Calculated properties

With DFT-PBEsol, we obtain for tetragonal Ga3In2Bi5 in I-4m2 (biaxially strained by +0.8% in the (100) plane) a mean atomic volume of 34 Å^3/atom. Calculations on trigonal La2LuO3 in P-3m1 with MACE-MPA-0 (machine-learned potential) yield a mean atomic volume of 16 Å^3/atom.